{"formula": "tetragonal ordered Sc₀.₅Al₀.₅N", "sg": "P4̄m2, tetragonal", "case": "under biaxial strain of +0.75% in the (100) plane", "xc": "DFT-PBEsol", "lowest optical phonon frequency at Γ (imaginary shown as negative) [cm-1]": 264.7, "average lattice thermal conductivity at room temperature [W/m-K]": 80.39, "κL (⊥ c, 300 K) [W/m-K]": 92.83, "lattice contribution to the c-axis thermal conductivity at room temperature [W/m-K]": 55.50, "isotropic average of the lattice thermal conductivity tensor at room temperature in the absence of isotopic disorder [W/m-K]": 80.44}